First-principles data

Crystal  Space group  Method  Result
hexagonal MgPtGa  P-62m  r2SCAN  unit cell volume (Z = 3) 151.6 Å³
triclinic BaIrO5  P-1  r2SCAN  volume of the conventional unit cell (14 atoms) 193.9 Å³
tetragonal AlFeNi2C  P4/mmm  PBEsol  unit cell volume 51.33 Å³; number of formula units Z 1
tetragonal PbCu16Be7Ge7SiSe32  P-42m  HSE06  conventional cell volume (Z = 1) 1345 Å³; volume per atom 21.01 Å³
tetragonal GaAl2AsN4  I-42m  PBEsol  volume of the conventional unit cell (Z = 2) 190.0 Å³
orthorhombic ordered MnSn0.5Si0.5O3  Pna21  r2SCAN+U+rVV10  unit cell volume (40 atoms) 475.2 Å³
hexagonal BaGa2O4  P6322  LDA  conventional cell volume 213.4 Å³; number of formula units Z 2
cubic EuY2O4  Fd-3m  r2SCAN  volume of the unit cell 921.8 Å³; number of formula units Z 8; volume per atom 16.46 Å³
BiSc4IrSb4I30  P1  r2SCAN+rVV10  unit-cell volume (Z = 1) 1594 Å³
tetragonal KClF  I4/mmm  PET-MAD-S 1.6 (machine-learned potential)  unit cell volume (12 atoms) 263.0 Å³; volume per atom 21.92 Å³
TaMoN  P4/nmm  PBEsol  volume of the unit cell 72.89 Å³; number of formula units Z 2; volume per atom 12.15 Å³
hexagonal MgPd3Au3  P63/m  PBEsol  unit cell volume 222.3 Å³; number of formula units Z 2